Simulation summary

crystal  space group  case  functional  κ_L along a [W/m-K]  lattice thermal conductivity along the b axis [W/m-K]  κ_L along c [W/m-K]
Cr2(PO4)I  P2_1/c  temperature: 600 K  r2SCAN+U  1.4  1.3  1.7
Ca6MnN5 (calcium manganese nitride)  P6_3/mcm  temperature: 300 K  DFT (r2SCAN)  4.8  4.8  5.8